PBEsol run on InAlTe2 (space group Pnma) finished: unit cell volume = 485.6 Å³, number of atoms in the cell = 16